r2SCAN run on In4B3P7 in Imm2, orthorhombic, under 6 GPa pressure finished: first-shell P bond distance (max.) = 2.076 Å, volume change = -5.558 %
r2SCAN run on Pr5GeSi2 in I4/mcm, (001) surface, ending in half a plane of Ge over 2 Pr finished: outward shift δz of outer Ge atoms with respect to mid-slab = -0.67 Å
r2SCAN+U run on manganese hexafluorozirconate (MnZrF6) in R-3, rhombohedral finished: energy above hull (E_hull) = 16 meV/atom, ρ_calc = 3.28 g/cm^3 [experimental value: density = 3.18 g/cm³ (hexagonal, LiSbF6 type, X-ray density)]
optB88-vdW run on Ru3Mo5 in Cmmm, orthorhombic finished: mean atomic volume = 15.3 A^3/atom
HSE06 run on CuBSeS in Cc, monoclinic, S vacancy defect finished: (2+/0) transition level above the valence band = 0.40 eV, (2+/0) transition level below the conduction band = 1.98 eV, (0/−) acceptor level above the valence band = 1.07 eV, (0/−) acceptor level below the conduction band = 1.30 eV, (−/2−) double acceptor level above the valence band = 1.80 eV, (−/2−) double acceptor level below the conduction band = 0.57 eV
HSE06 run on LaIrAs in I41md, +1% biaxial strain in the (100) plane finished: calculated energy band gap = 0.00 eV [experimental value: unstrained LaIrAs (I41md): band gap = 0 eV (a metal, no gap)]
r2SCAN+U+rVV10 run on Cr2SrCs3Br9 in P-3m1, trigonal finished: magnetization = 0.19 T, degree of spin polarisation at the Fermi energy = 100 %
r2SCAN run on GeTiO4 in Cc, monoclinic, using the GeSiO4 cell parameters finished: minimum optical phonon frequency ω_min at the Γ point (imaginary modes negative) = 12.95 1/cm, average electronic part of the relative permittivity = 3.104, zero-frequency electronic refractive index (directional average) = 1.762
r2SCAN + spin-orbit coupling run on rubidium bisulfide (RbSH) in P2_1/m, monoclinic, hole-type charge carriers finished: S at carrier concentration 1e+18 cm⁻³ and T = 900 K = 796 μV K⁻¹, S at carrier concentration 1e+19 cm⁻³ and T = 900 K = 598 μV K⁻¹, S at carrier concentration 1e+20 cm⁻³ and T = 900 K = 402 μV K⁻¹, S at carrier concentration 1e+21 cm⁻³ and T = 900 K = 217 μV K⁻¹
PBEsol+DMFT run on BiFePb2O6 in Fm-3m, cubic, using the Ba2FeBiO6 cell parameters finished: highest long-lived on-site d-electron moment in the paramagnetic (PM) phase = 3.298 μ_B, instantaneous d-shell moment (maximum over sites) = 3.512 μ_B
r2SCAN+rVV10 with HSE06 band edges run on Fm-3m SrF2(111) on P63/mmc Sc2O2S(0001) finished: valence band offset E_v(SrF2) − E_v(Sc2O2S) = -4.40 eV, conduction band offset E_c(SrF2) − E_c(Sc2O2S) = 1.43 eV
HSE06 + spin-orbit coupling run on CuAu-type copper indium ditelluride, hole-type charge carriers finished: maximum power factor divided by relaxation time at 300 K = 5.1 ×10¹⁰ W/(m K² s), maximum power factor divided by relaxation time at 600 K = 16 ×10¹⁰ W/(m K² s), maximum power factor divided by relaxation time at 900 K = 32 ×10¹⁰ W/(m K² s)
r2SCAN+rVV10 run on YF3(111) with a Ce(111) overlayer (remark: this method failed a lab check: a work of adhesion's change between two substrates) finished: W_sep = 0.99 J m⁻², work of adhesion (capped at twice the metal surface energy) = 0.99 J m⁻², Young's contact angle = 108 deg
TM run on K2HOCl in P21/m, (010) surface, 8.3 Å film finished: E_vac − E_VBM = 4.79 eV
r2SCAN+rVV10 run on Ge-S-Te-Sb glass (21 at.% S, 21 at.% Te and 9 at.% Sb, balance Ge) (remark: a learned potential made the glass) finished: volumetric mass density = 4.906 g/cm^3, Young modulus = 35.994 GPa, average coordination number = 3.093, bond length averaged over all bonds = 2.547 Å, ΔE_f = -0.012 eV per atom
r2SCAN run on pyrochlore Bi2Sn2O7 in Fd-3m (remark: has imaginary modes; without LO-TO splitting) finished: highest optical phonon frequency at Γ = 714 1/cm
PBEsol run on SnAg2MgTe3Se in Cm, monoclinic, Cm configuration, 50% heteroatomic pairs (remark: doubtful: the gap is so narrow that the bands may be crossed or inverted) finished: calculated energy band gap = 0.05 eV
r2SCAN run on Fe2RuZnN in P4/mmm finished: average interband ε₂ between 800 and 2500 nm = 31
r2SCAN run on AgPdRh2Mg4 in R-3m, rhombohedral finished: DOS at the Fermi level = 0.25 per eV per atom
r2SCAN run on gallium monoarsenide (GaAs) in F-43m, cubic, Co hopping between interstitial positions, zinc-blende, +1 charge state, unpaired electrons: 2 (remark: The search reached its limit of time before it had tried every likely hop, so a lower path is likelier than usual) finished: 3D migration barrier = 0.54 eV
r2SCAN run on Hf3Ni3PdAs4 in Pm finished: average Bader volume of Hf = 13.5 Å^3, average Bader volume of Ni = 12.9 Å^3, average Bader volume of Pd = 17.8 Å^3, average Bader volume of As = 20.5 Å^3
r2SCAN+rVV10 run on Pd(110) contact to ZrNCl monolayer finished: W_ad (unrelaxed) = 0.644 J m⁻², interfacial spacing = 2.386 Å, work function Φ of the contact = 4.889 eV
HSE06 run on MoMn3N4 in P6_3/mmc, hexagonal finished: calculated energy band gap = 0.00 eV
r2SCAN run on In2Ag2STeSe2 in C2, monoclinic finished: polycrystalline shear wave velocity = 1.599 km s⁻¹, Debye temperature (elastic) = 175.6 K
r2SCAN + spin-orbit coupling run on AgC2O2 in P2_1/c, monoclinic, hole-type charge carriers finished: S at carrier concentration 1e+18 cm⁻³ and T = 900 K = 796 μV K⁻¹, S at carrier concentration 1e+19 cm⁻³ and T = 900 K = 599 μV K⁻¹, S at carrier concentration 1e+20 cm⁻³ and T = 900 K = 401 μV K⁻¹, S at carrier concentration 1e+21 cm⁻³ and T = 900 K = 205 μV K⁻¹
r2SCAN shifted to the HSE06 gap run on yttrium(II) oxide (YO) in Pmmn, orthorhombic finished: long-wavelength refractive index = 3.00, ion-clamped dielectric constant = 8.98, optical constant n at 589 nm = 2.53, birefringence in the long-wavelength limit = 0.162, birefringence at a wavelength of 589 nm = 0.985, direct absorption onset at α = 1 μm⁻¹ = 0.92 eV
r2SCAN run on Gd3Pd6Al2 in Im-3m finished: net magnetic moment μ = 2.05 μB/atom
r2SCAN run on In2Au3Ag2 in C2/m, monoclinic finished: DOS at E_F with SOC = 0.29 per eV per atom
r2SCAN + spin-orbit coupling run on Ag5SbS4Cl2 in Amm2 finished: spin splitting ΔE_VB = 3 meV, magnitude of the conduction-band spin splitting = 0.00 meV, spin-splitting coefficient α for conduction electrons = 0.09 eV Å
HSE06 run on Mn3Cr3Te8 in R-3m finished: calculated energy band gap = 0.00 eV
r2SCAN0 run on 2H-copper aluminum dioxide finished: calculated energy band gap = 4.61 eV
HSE06 run on RhSiTe in P2_1/c, monoclinic, (100) surface plane, Te termination above Rh, from the bulk band edges finished: surface EA = 4.41 eV